Simulation summary

Mg4Co7Sb6 (space group Im-3m, #229) by r2SCAN -> Sb quadrupolar coupling magnitude 33.1 MHz, highest-frequency Sb NQR line 9.84 MHz
YNiGa2Al4 (space group P4/mmm, #123) by r2SCAN -> Al quadrupolar coupling magnitude 7.36 MHz, highest-frequency Al NQR line 2.08 MHz
Li2Cu2NpTe4 (space group C2/m, #12) by r2SCAN+rVV10 -> Cu quadrupolar coupling magnitude 3.57 MHz, highest-frequency Cu NQR line 2.03 MHz
BaSrCu4Si2 (space group P-6m2, #187) by r2SCAN -> Sr quadrupolar coupling magnitude 50.1 MHz, highest-frequency Sr NQR line 8.34 MHz, EFG tensor eigenvalue Vzz for Si 1.81 ×10²¹ V/m², (Vxx − Vyy)/Vzz at the Si site 0.00
ZnPt2O6 (space group P-31m, #162) by r2SCAN -> O quadrupolar coupling magnitude 6.21 MHz, highest-frequency O NQR line 1.83 MHz
CrNb2Te6 (space group C2/m, #12) by r2SCAN+rVV10 -> Nb quadrupolar coupling magnitude 41.7 MHz, highest-frequency Nb NQR line 6.40 MHz
MnNiP4 (space group P2/m) by r2SCAN -> Ni quadrupolar coupling magnitude 8.72 MHz, highest-frequency Ni NQR line 4.46 MHz
Na3Sr3AlP4 (space group P63mc, #186) by r2SCAN+rVV10 -> Sr quadrupolar coupling magnitude 27.0 MHz, highest-frequency Sr NQR line 4.30 MHz, EFG tensor eigenvalue Vzz for Al 0.83 ×10²¹ V/m², (Vxx − Vyy)/Vzz at the Al site 0.00, Al quadrupolar coupling magnitude 2.96 MHz, highest-frequency Al NQR line 0.887 MHz
Na4Bi3InS8 (space group R-3m, #166) by r2SCAN -> In quadrupolar coupling magnitude 12.9 MHz, highest-frequency In NQR line 2.15 MHz
C7H6CuN4 (space group Cmcm, #63) by r2SCAN+rVV10 -> N quadrupolar coupling magnitude 3.20 MHz, highest-frequency N NQR line 2.64 MHz
TiNb6Mo (space group Cmmm, #65) by r2SCAN -> Mo quadrupolar coupling magnitude 0.485 MHz, highest-frequency Mo NQR line 0.131 MHz
CoNi14Cu (space group Amm2) by r2SCAN -> Cu quadrupolar coupling magnitude 6.55 MHz, highest-frequency Cu NQR line 3.46 MHz